Calculated properties

formula, space group, functional, remark, result
CeB2O4Cl, P-1, r2SCAN+U, -, stiffness matrix element C45 3.1 GPa; stiffness matrix element C46 1.6 GPa; stiffness matrix element C56 -7.3 GPa
scandium zirconium nitride (Sc2ZrN2), Immm, r2SCAN, -, stiffness matrix element C44 93.9 GPa; stiffness matrix element C55 103 GPa; stiffness matrix element C66 113 GPa
Ag-Zn-Ga compound Ag2Zn7Ga2, C2/m, r2SCAN, -, stiffness matrix element C11 86.9 GPa; stiffness matrix element C12 69.8 GPa; stiffness matrix element C13 78.5 GPa; stiffness matrix element C22 146 GPa; stiffness matrix element C23 47.7 GPa; stiffness matrix element C33 109 GPa
Y6GeAs2S3, C2/m, r2SCAN, -, stiffness matrix element C11 187 GPa; stiffness matrix element C12 31.6 GPa; stiffness matrix element C13 32.0 GPa; stiffness matrix element C22 158 GPa; stiffness matrix element C23 66.7 GPa; stiffness matrix element C33 154 GPa
magnesium gold arsenide (Mg2AuAs), Amm2, r2SCAN, -, stiffness matrix element C44 12.2 GPa; stiffness matrix element C55 45.8 GPa; stiffness matrix element C66 31.3 GPa
Pr-Cd-Tl compound PrCdTl, P63/mmc, r2SCAN, -, stiffness matrix element C11 120 GPa; stiffness matrix element C12 38.3 GPa; stiffness matrix element C13 40.2 GPa; stiffness matrix element C33 64.6 GPa; stiffness matrix element C44 39.1 GPa
hafnium tantalum nitride (HfTa2N), P4/nmm, r2SCAN, -, stiffness matrix element C11 287 GPa; stiffness matrix element C12 190 GPa; stiffness matrix element C13 180 GPa; stiffness matrix element C33 360 GPa; stiffness matrix element C44 92.7 GPa; stiffness matrix element C66 116 GPa
calcium tungsten nitride (Ca2WN3), P-1, r2SCAN, -, stiffness matrix element C24 -2.4 GPa; stiffness matrix element C25 -7.0 GPa; stiffness matrix element C26 4.9 GPa; stiffness matrix element C34 18.9 GPa; stiffness matrix element C35 19.7 GPa; stiffness matrix element C36 3.1 GPa
SbTe2, P-3m1, r2SCAN+rVV10, elastically unstable, stiffness matrix element C11 52.3 GPa; stiffness matrix element C12 46.6 GPa; stiffness matrix element C13 23.2 GPa; stiffness matrix element C33 28.5 GPa; stiffness matrix element C44 -1.5 GPa; stiffness matrix element C14 -3.1 GPa
NiTi3V2P6O24, R3, r2SCAN+U, -, stiffness matrix element C11 239 GPa; stiffness matrix element C12 107 GPa; stiffness matrix element C13 91.5 GPa; stiffness matrix element C33 193 GPa; stiffness matrix element C44 69.1 GPa; stiffness matrix element C14 -0.7 GPa
Lu2Co3Si5, C2/c, r2SCAN, -, stiffness matrix element C46 -7.8 GPa
Sc3CuGa5, P-62m, r2SCAN, -, stiffness matrix element C11 144 GPa; stiffness matrix element C12 73.6 GPa; stiffness matrix element C13 65.3 GPa; stiffness matrix element C33 168 GPa; stiffness matrix element C44 86.9 GPa
chalcopyrite CdGeP2, I-42d, r2SCAN, -, stiffness matrix element C11 113 GPa; stiffness matrix element C12 54.3 GPa; stiffness matrix element C13 58.6 GPa; stiffness matrix element C33 100 GPa; stiffness matrix element C44 52.6 GPa; stiffness matrix element C66 50.2 GPa
Ba5Bi2O10, Cc, r2SCAN, -, stiffness matrix element C44 22.2 GPa; stiffness matrix element C55 23.0 GPa; stiffness matrix element C66 26.7 GPa; stiffness matrix element C15 -2.0 GPa; stiffness matrix element C25 -4.0 GPa; stiffness matrix element C35 1.9 GPa
Y8AsTe3S3, R-3m, r2SCAN+rVV10, -, stiffness matrix element C11 132 GPa; stiffness matrix element C12 38.5 GPa; stiffness matrix element C13 51.2 GPa; stiffness matrix element C33 113 GPa; stiffness matrix element C44 54.0 GPa; stiffness matrix element C14 -20.4 GPa
α-RuP4, -, r2SCAN, -, stiffness matrix element C44 140 GPa; stiffness matrix element C55 136 GPa; stiffness matrix element C66 139 GPa; stiffness matrix element C15 0.9 GPa; stiffness matrix element C25 14.7 GPa; stiffness matrix element C35 -25.0 GPa
Au-Zn-Bi compound Au2ZnBi, P21/m, r2SCAN, -, stiffness matrix element C46 -10.9 GPa
calcium titanium oxide (CaTi2O5), Pbam, r2SCAN, -, stiffness matrix element C44 74.8 GPa; stiffness matrix element C55 56.7 GPa; stiffness matrix element C66 69.7 GPa
LaMnSi2, Cmcm, r2SCAN, -, stiffness matrix element C11 162 GPa; stiffness matrix element C12 48.4 GPa; stiffness matrix element C13 43.5 GPa; stiffness matrix element C22 155 GPa; stiffness matrix element C23 53.1 GPa; stiffness matrix element C33 156 GPa
calcium oxide (CaO2), C2/c, r2SCAN, -, stiffness matrix element C44 71.8 GPa; stiffness matrix element C55 43.7 GPa; stiffness matrix element C66 50.2 GPa; stiffness matrix element C15 0.8 GPa; stiffness matrix element C25 0.6 GPa; stiffness matrix element C35 6.0 GPa
Mn(O2)2, P2/m, r2SCAN, -, stiffness matrix element C11 217 GPa; stiffness matrix element C12 56.7 GPa; stiffness matrix element C13 -11.1 GPa; stiffness matrix element C22 143 GPa; stiffness matrix element C23 -1.6 GPa; stiffness matrix element C33 200 GPa
Hf4GeSi, I422, r2SCAN, -, stiffness matrix element C11 269 GPa; stiffness matrix element C12 85.9 GPa; stiffness matrix element C13 77.6 GPa; stiffness matrix element C33 280 GPa; stiffness matrix element C44 124 GPa; stiffness matrix element C66 91.8 GPa
titanium tantalum nitride (Ti4TaN4), I4/m, r2SCAN, -, stiffness matrix element C11 536 GPa; stiffness matrix element C12 172 GPa; stiffness matrix element C13 135 GPa; stiffness matrix element C33 482 GPa; stiffness matrix element C44 137 GPa; stiffness matrix element C66 170 GPa
Sr-Pt-Zn-In compound SrPt2ZnIn, I-4m2, r2SCAN, -, stiffness matrix element C11 113 GPa; stiffness matrix element C12 68.7 GPa; stiffness matrix element C13 89.5 GPa; stiffness matrix element C33 152 GPa; stiffness matrix element C44 27.3 GPa; stiffness matrix element C66 23.8 GPa
CaCu5-type Ni5Y, -, r2SCAN, -, stiffness matrix element C11 258 GPa; stiffness matrix element C12 118 GPa; stiffness matrix element C13 102 GPa; stiffness matrix element C33 325 GPa; stiffness matrix element C44 76.6 GPa
MnTi4S8, C2/m, r2SCAN, -, stiffness matrix element C46 -7.6 GPa
EuNi6S8, R-3, r2SCAN, -, stiffness matrix element C15 3.0 GPa
Sc-Zn-In compound Sc2Zn3In3, Pmmm, r2SCAN, -, stiffness matrix element C44 55.6 GPa; stiffness matrix element C55 52.9 GPa; stiffness matrix element C66 53.9 GPa
ordered FeTe0.75S0.25, P4mm, r2SCAN+rVV10, -, stiffness matrix element C11 68.3 GPa; stiffness matrix element C12 20.0 GPa; stiffness matrix element C13 12.3 GPa; stiffness matrix element C33 29.9 GPa; stiffness matrix element C44 13.5 GPa; stiffness matrix element C66 34.0 GPa
Rb2ZnN12, Pca21, r2SCAN, -, stiffness matrix element C44 10.6 GPa; stiffness matrix element C55 7.7 GPa; stiffness matrix element C66 9.5 GPa
Ti2CrSi6, C222, r2SCAN, -, stiffness matrix element C44 117 GPa; stiffness matrix element C55 123 GPa; stiffness matrix element C66 154 GPa
Ba3P2O, Pbam, r2SCAN+rVV10, -, stiffness matrix element C11 60.1 GPa; stiffness matrix element C12 25.9 GPa; stiffness matrix element C13 32.7 GPa; stiffness matrix element C22 58.3 GPa; stiffness matrix element C23 43.2 GPa; stiffness matrix element C33 105 GPa